First-principles data

compound & space group & method & result \\
\hline
tetragonal Ga2SnTe & #122 & the study of doping limits (r²SCAN, against HSE06's band edges) & n-type doping limit below the conduction-band bottom 0.053 eV; p-type doping limit above the valence-band top -0.13 eV \\
erniggliite (Tl2SnAs2S6) & - & the study of doping limits (r²SCAN+rVV10, against HSE06's band edges) & n-type doping limit below the conduction-band bottom -0.27 eV \\
tetragonal Sr2Zn3As2O2 & #139 & the study of doping limits (r²SCAN, against HSE06's band edges) & n-type doping limit below the conduction-band bottom 0.41 eV; p-type doping limit above the valence-band top 0.05 eV; lower doping limit 0.05 eV \\
wurtzite magnesium selenide & #186 & the study of doping limits (r²SCAN+rVV10, against HSE06's band edges) & n-type doping limit below the conduction-band bottom -0.62 eV; p-type doping limit above the valence-band top 0.31 eV \\
hexagonal CsNdO2 & #194 & the study of doping limits (r²SCAN, against HSE06's band edges) & n-type doping limit below the conduction-band bottom 0.51 eV; p-type doping limit above the valence-band top 0.72 eV \\